Simulation summary

Formula & Symmetry & Functional & Result \\
\hline
Ag2 Ca8 Pd1 & C2/m & DFT-r2SCAN & σ_abs/V for a small spherical nanoparticle in water at λ = 400–700 nm 54 μm²/μm³; σ_abs/V for a small spherical nanoparticle in water at λ = 700–1350 nm 6.8 μm²/μm³ \\
F6 Mo1 Pb1 & R-3 & optB88-vdW & calculated bandgap 0.00 eV \\